Simulation summary

We ran GGA-PBEsol on ZnNiAuHf (F-43m) and found that its volume of the conventional unit cell (Z = 4) is 246.5 Å³.
We ran LDA on Nb2MoRu (P4/mmm) and found that its volume of the conventional unit cell is 62.00 Å³ and its number of atoms in the cell is 4.